Calculated properties

Tm2AlC (P63/mmc) by r2SCAN => crystal density 7.54 g/cm³, energy relative to the most stable decomposition products 179 meV/atom, density of states at the Fermi level 0.57 per eV per atom